Computed values

| crystal | space group | case | theory | theoretical E_gap [eV] |
|---|---|---|---|---|
| intermetallic MoCuAl₂ | P4/mmm | -2.4% biaxial strain in the (100) plane | r2SCAN | 0.00 |